| Compound | Space group | Functional | Average volume per atom [Å3/atom] |
|---|---|---|---|
| FePtNi2 | F222 | PET-OMat-S (machine-learned potential) | 12 |